Computed values

orthorhombic W2ThSiC in Cmcm | r2SCAN | unit-cell volume (Z = 4): 337.6 Å³
rhombohedral PbSnSr2H12 in R-3 | r2SCAN-L | unit-cell volume (hexagonal axes, 48 atoms): 552.4 Å³